Calculated properties

C9H17NO3 (P-1); r²SCAN+rVV10; unit cell volume: 457.2 Å³; number of atoms in the cell: 60